First-principles data

r2SCAN meta-GGA predicts that SnZr4SiC2 (space group P-6m2, no. 187) has a mean Bader charge (Zr) of 1.65 e, a mean Bader charge (Sn) of -0.99 e, a mean Bader charge (Si) of -1.24 e and a mean Bader charge (C) of -2.18 e.
r²SCAN+rVV10 predicts that MnMo6Te6 (space group C2/m) has a mean Bader charge (Mn) of 0.94 e, a mean Bader charge (Mo) of 0.45 e and a mean Bader charge (Te) of -0.61 e.
r2SCAN meta-GGA gives In3CuSr2 (space group Cm, no. 8) a mean Bader charge (Sr) of 1.33 e, a mean Bader charge (Cu) of -0.66 e and a mean Bader charge (In) of -0.67 e.
r2SCAN meta-GGA predicts that Ca3ZnSe4O12 (space group I4_1/a, no. 88) has a mean Bader charge (Ca) of 1.67 e, a mean Bader charge (Zn) of 1.35 e, a mean Bader charge (Se) of 2.04 e and a mean Bader charge (O) of -1.21 e.